- ScGaAl₈N₁₀ in Cm: PBEsol (remark: doubtful: it relaxed to a cell whose proportions differ from the given one's by over 8%) unit cell volume 436.6 Å³, number of atoms in the cell 40